Simulation summary

Calculations on AgTiO2F (I4/mcm) with optB86b-vdW yield a mean atomic volume of 11.5 Å3/atom.